Compound  Symmetry  Case  Functional  Remark  Result
amorphous silicon magnesium oxynitride (Si₀.₅₆Mg₀.₄₄O₁.₁₁₅N₀.₂₉₆)  -  -  r2SCAN+rVV10  a learned potential made the glass  S_vib(300 K) 1.70 k_B per atom; zero-point energy (ZPE) 94.2 meV atom⁻¹
CoNi₃Ir₂  Fddd  -  DFT (r2SCAN)  -  E_hull 43 meV atom⁻¹; cohesive energy of the solid 5.47 eV per atom; density of states at the Fermi energy 0.94 per eV per atom; unenhanced Sommerfeld coefficient γ 13.26 mJ/(mol K²); calculated density 14.28 g/cm³; heat of formation with spin-orbit effects included 0.012 eV per atom
vanadium metal (V)  Pm3̄n  (001) facet, film thickness 11.2 Å  PBEsol+DMFT  -  Sommerfeld coefficient γ 5.543 mJ/(mol K²)
Li2PtH2  Immm  -  DFT (r2SCAN)  -  E_hull 0.0 meV atom⁻¹; cohesive energy of the solid 3.25 eV per atom; density of states at the Fermi energy 0.07 per eV per atom; unenhanced Sommerfeld coefficient γ 0.80 mJ/(mol K²); calculated density 7.12 g/cm³; heat of formation with spin-orbit effects included -0.536 eV per atom
FePdSe₄  P2₁/c  -  PBEsol+DMFT  -  Sommerfeld coefficient γ 13.452 mJ/(mol K²)
Mo2WAl  P4/mmm  -  DFT (r2SCAN)  -  min. optical phonon freq. at Γ (imag. as negative) 142.5 cm-1; isotropically averaged linear thermal expansion coefficient (TEC) at room temperature 6.359 ppm/°C; overall Grueneisen parameter (T = 300 K) 1.778; constant-pressure heat capacity at room temperature 95.24 J/(mol K); S_298.15 124.00 J/(mol K)
AlCr₂S₄  Fd3̄m  -  DFT (r2SCAN)  -  E_hull 28 meV atom⁻¹; cohesive energy of the solid 4.27 eV per atom; density of states at the Fermi energy 0.42 per eV per atom; unenhanced Sommerfeld coefficient γ 6.93 mJ/(mol K²); calculated density 3.40 g/cm³
AgHgCdInS4  I-4  -  r2SCAN+rVV10, harmonic, at constant volume  -  r²SCAN-calculated harmonic lattice heat capacity Cv at 298 K 185.6 J/(mol K)
CrFe₃Rh₄  P4/mmm  -  DFT (r2SCAN)  -  E_hull 33 meV atom⁻¹; cohesive energy of the solid 5.09 eV per atom; density of states at the Fermi energy 0.58 per eV per atom; unenhanced Sommerfeld coefficient γ 10.88 mJ/(mol K²); calculated density 9.66 g/cm³
TiPdAg  I4mm  -  DFT (r2SCAN)  -  E_hull 31 meV atom⁻¹; cohesive energy of the solid 4.22 eV per atom; density of states at the Fermi energy 0.51 per eV per atom; unenhanced Sommerfeld coefficient γ 3.63 mJ/(mol K²); calculated density 9.08 g/cm³
TcSi₁₅N₃₂  R3̄  -  harmonic phonons (r2SCAN, with PBEsol+U's Born charges)  -  band-edge frequency ratio f_upper/f_lower of the first phononic bandgap calculated with r2SCAN (1 if no gap exists) 1.11; zero-point energy (ZPE) calculated with r2SCAN 120.3 meV atom⁻¹; r²SCAN-calculated S_vib at 298 K 312 J/(mol K); r²SCAN-calculated harmonic lattice heat capacity Cv at 298 K 581 J/(mol K)
V₅Ge₃  P6₃/mcm  -2% uniaxial strain parallel to [11̄00]  PBEsol+DMFT  -  Sommerfeld coefficient γ 29.912 mJ/(mol K²)
Fe₂Pb  P3̄m1  -  PBEsol+DMFT  -  Sommerfeld coefficient γ 37.53 mJ/(mol K²)
MgPt4In3  I4/mmm  -  DFT (r2SCAN)  -  E_hull 90 meV atom⁻¹; cohesive energy of the solid 4.56 eV per atom; density of states at the Fermi energy 0.28 per eV per atom; unenhanced Sommerfeld coefficient γ 5.28 mJ/(mol K²); calculated density 13.85 g/cm³; heat of formation with spin-orbit effects included -0.563 eV per atom
PdIn  -  -  DFT (r2SCAN)  -  relative volume of formation -15.4 %; formation energy relative to the pure elements -110.6 kJ/mol; E(compound) − E(competing phases) 0.132 kJ/mol
VMoIr₆  Fm3̄m  -  DFT (PBEsol)  -  isotropically averaged linear thermal expansion coefficient (TEC) at room temperature 6.529 ppm/°C; overall Grueneisen parameter (T = 300 K) 2.485; constant-pressure heat capacity at room temperature 196.16 J/(mol K); S_298.15 266.72 J/(mol K)
TiPd6Ge6  P6/mmm  -  PBEsol+DMFT  -  Sommerfeld coefficient γ 29.15 mJ/(mol K²)
Ru₂TiAl  P4/mmm  -  DFT (r2SCAN)  -  E_hull 9 meV atom⁻¹; cohesive energy of the solid 6.04 eV per atom; density of states at the Fermi energy 0.62 per eV per atom; unenhanced Sommerfeld coefficient γ 5.88 mJ/(mol K²); calculated density 8.30 g/cm³
ScNb2Al4  I4/mmm  -  PBEsol+DMFT  -  Sommerfeld coefficient γ 7.476 mJ/(mol K²)
Cu₂AuGaSe₄  I4̄2m  (100) in-plane biaxial strain of -1%  PBEsol+DMFT  -  Sommerfeld coefficient γ 14.656 mJ/(mol K²)
Ca₂NiAu  Amm2  -  DFT (r2SCAN)  -  E_hull 74 meV atom⁻¹; cohesive energy of the solid 3.50 eV per atom; density of states at the Fermi energy 0.39 per eV per atom; unenhanced Sommerfeld coefficient γ 3.64 mJ/(mol K²); calculated density 5.93 g/cm³; heat of formation with spin-orbit effects included -0.449 eV per atom
CuAl₄  I4/m  -  DFT (r2SCAN)  -  E_hull 107 meV atom⁻¹; cohesive energy of the solid 3.67 eV per atom; density of states at the Fermi energy 0.33 per eV per atom; unenhanced Sommerfeld coefficient γ 3.90 mJ/(mol K²); calculated density 3.80 g/cm³
Mg4Sn5  I4/mmm  -  DFT (r2SCAN)  -  E_hull 180 meV atom⁻¹; cohesive energy of the solid 2.57 eV per atom; density of states at the Fermi energy 0.45 per eV per atom; unenhanced Sommerfeld coefficient γ 9.54 mJ/(mol K²); calculated density 5.27 g/cm³; heat of formation with spin-orbit effects included 0.008 eV per atom
PdNi₃  I4/mmm  -  PBEsol+DMFT  -  Sommerfeld coefficient γ 99.92 mJ/(mol K²)